Calculations on tetragonal Ba3Sc2O5Se [P4/mmm] with r2SCAN yield a phonon cutoff frequency of 778 cm⁻¹, a highest long-wavelength LO phonon frequency ωLO of 778 cm⁻¹, a centroid of the phonon DOS of 251 cm⁻¹, a Debye temperature from the mean phonon frequency of 482 K, a widest phononic band gap of 63 cm⁻¹ and a zero-point energy correction of 46.8 meV per atom.
Calculations on monoclinic La2Pt6Sb [C2/m] with r2SCAN yield a g(EF) of 0.39 per eV per atom.